First-principles data

ScNb2Pt9 (space group P4/mmm) was studied in r2SCAN meta-GGA, where its mean Bader basin volume (Sc) equals 9.2 Å³, its mean Bader basin volume (Nb) equals 11.7 Å³ and its mean Bader basin volume (Pt) equals 17.3 Å³. AsKO$_{8}$P$_{2}$ (space group R$\bar{3}$) was studied in r2SCAN meta-GGA, where its mean Bader basin volume (K) equals 21.7 Å³, its mean Bader basin volume (As) equals 5.5 Å³, its mean Bader basin volume (P) equals 2.8 Å³ and its mean Bader basin volume (O) equals 15.1 Å³. Ca2NpMoO6 (space group P21/c) was studied in r²SCAN+U, where its mean Bader basin volume (Ca) equals 11.8 Å³, its mean Bader basin volume (Np) equals 14.9 Å³, its mean Bader basin volume (Mo) equals 12.3 Å³ and its mean Bader basin volume (O) equals 13.6 Å³. BaIr2Ga9 (space group P6/mmm) was studied in r2SCAN meta-GGA, where its mean Bader basin volume (Ba) equals 27.4 Å³, its mean Bader basin volume (Ir) equals 21.8 Å³ and its mean Bader basin volume (Ga) equals 17.7 Å³. Within r²SCAN+rVV10, Ag$_{3}$S$_{2}$Se$_{2}$Ta (space group Cmm2) is found to have a mean Bader basin volume (Ag) of 23.1 Å³, a mean Bader basin volume (Ta) of 14.4 Å³, a mean Bader basin volume (Se) of 35.4 Å³ and a mean Bader basin volume (S) of 30.1 Å³. Ti3NiGa2C (space group Fd-3m) was studied in r2SCAN meta-GGA, where its mean Bader basin volume (Ti) equals 10.1 Å³, its mean Bader basin volume (Ni) equals 15.1 Å³, its mean Bader basin volume (Ga) equals 16.1 Å³ and its mean Bader basin volume (C) equals 13.9 Å³. Rb2NiS2 (space group Immm) was studied in r²SCAN+rVV10, where its mean Bader basin volume (Rb) equals 25.6 Å³, its mean Bader basin volume (Ni) equals 14.8 Å³ and its mean Bader basin volume (S) equals 27.8 Å³. Within r2SCAN meta-GGA, GdGeTi (space group I4/mmm) is found to have a mean Bader basin volume (Gd) of 20.3 Å³, a mean Bader basin volume (Ti) of 14.8 Å³ and a mean Bader basin volume (Ge) of 29.4 Å³. Al$_{3}$Pd$_{4}$Zr$_{2}$ (space group C2/m) was studied in r2SCAN meta-GGA, where its mean Bader basin volume (Zr) equals 13.8 Å³, its mean Bader basin volume (Pd) equals 22.9 Å³ and its mean Bader basin volume (Al) equals 10.5 Å³. Within r²SCAN+U, Ba3Mn2TiO9 (space group P63/mmc) is found to have a mean Bader basin volume (Ba) of 20.7 Å³, a mean Bader basin volume (Mn) of 6.7 Å³, a mean Bader basin volume (Ti) of 6.9 Å³ and a mean Bader basin volume (O) of 12.0 Å³. Within r²SCAN+rVV10, Ag$_{2}$Br$_{2}$Cl$_{2}$Zn (space group Pmn2$_{1}$) is found to have a mean Bader basin volume (Ag) of 22.5 Å³, a mean Bader basin volume (Zn) of 12.9 Å³, a mean Bader basin volume (Br) of 33.3 Å³ and a mean Bader basin volume (Cl) of 28.6 Å³. AgCu$_{4}$Y (space group F$\bar{4}$3m) was studied in r2SCAN meta-GGA, where its mean Bader basin volume (Y) equals 14.1 Å³, its mean Bader basin volume (Cu) equals 13.9 Å³ and its mean Bader basin volume (Ag) equals 19.2 Å³.